Ba2Sn8Bi (P-1) was studied in r²SCAN, where its modulus of elasticity in shear equals 18.3 GPa, its modulus of elasticity equals 47.5 GPa, its Poisson's ratio (μ) equals 0.30, its density equals 6.86 g cm⁻³, its bulk modulus of elasticity equals 38.3 GPa and its universal elastic anisotropy index equals 0.43.

CrV2MoO6 (R3) was studied in r2SCAN+U, where its total magnetic moment per atom equals 0.00 μB per atom.

A Mg dopant on an Al site in ordered Ga0.5Al0.5N (I-42d) was studied in HSE (remark: further charges may be stable), where its acceptor level (0/-) above E_v equals 0.55 eV and its acceptor level (0/-) below E_c equals 3.68 eV.

a-Al26.1Si14.1O44.9N15 was studied in r2SCAN with HSE06's shift (remark: a learned potential made the glass), where its theoretical Tauc bandgap E_g equals 5.317 eV and its index of refraction at 633 nm equals 1.731.

Au5Ga2Al2 (P-1) was studied in r²SCAN, where its real relative permittivity (n² − k²) at 633 nm equals -12 and its imaginary permittivity ε″ at 633 nm equals 25.

The (10-11) face of ordered Ga0.2Al0.8Sb (R3m) was studied in r2SCAN+rVV10 (remark: may be polar), where its surface energy γ equals 0.92 J/m2.

Within GGA-PBEsol, Zr2AuAg (P4mm) (remark: without LO-TO splitting) is found to have a highest Γ-point phonon frequency of 215 cm^-1.

K2HBr (Pnma) was studied in r2SCAN+rVV10, where its energy above the convex hull equals 19 meV per atom, its E_coh equals 2.54 eV/atom and its density equals 2.30 g cm⁻³.

Within r²SCAN, Pd3Ga (Cmcm) is found to have an intraband plasma frequency of 5.62 eV, a √⟨v_F²⟩ of 6.59 ×10⁵ m/s, a ρ·λ of 10.9 ×10⁻¹⁶ Ω m², a minimum plasma frequency of 4.95 eV, a plasma frequency along the direction where it is highest of 6.28 eV and a resistivity–mean free path product along the best axis of 7.91 ×10⁻¹⁶ Ω m².

Within r²SCAN, NaHf2N3 (Cmcm) is found to have a NN Hf–N separation of 2.00 Å and a NN Na–N separation of 2.31 Å.

MgP4 (P41212) was studied in r²SCAN, where its electron DOS mass m_de equals 3.9 mₑ, its effective DOS N_c (T = 300 K) equals 1.9e+20 cm⁻³, its E_CB2 − E_CB1 equals 0.00 eV, its valence-band hole effective mass equals 2.2 mₑ, its m_h* (DOS) equals 6.8 mₑ and its N_v at 300 K equals 4.4e+20 cm⁻³.

A Ba vacancy defect in double perovskite Ba2DySbO6 (in the growth that favours it most) was studied in r2SCAN with HSE06 band edges (remark: further charges may be stable), where its defect formation energy ΔH_D,q (q = +2, E_F = E_V) equals 4.56 eV, its defect formation energy ΔH_D,q (q = -1, E_F = E_V) equals 4.70 eV and its defect formation energy ΔH_D,q (q = -2, E_F = E_V) equals 5.50 eV.

Within G0W0@r2SCAN, with the vacuum from r2SCAN, the (111) face of Sc3AlO6 (Ia-3) is found to have a surface G₀W₀ ionization energy (IE) of the lowest-energy facet of 7.95 eV and a G0W0 electron affinity of the most stable surface of 2.34 eV.

Within r²SCAN, Y7Co2Te2 (Imm2) is found to have a N(E_F) with SOC of 0.49 per eV per atom.

C10H4N2S6 (P-1) was studied in r2SCAN+rVV10, where its C11 equals 23.3 GPa, its C12 equals 6.0 GPa, its C13 equals 10.9 GPa, its C22 equals 18.7 GPa, its C23 equals 7.8 GPa and its C33 equals 58.6 GPa.

cubic BaTiO3 (Pm-3m) (gap: HSE06, wavelength: 589, thickness: 500) was studied in r²SCAN, where its theoretical Kane energy at the minimum direct band gap equals 0.79 eV.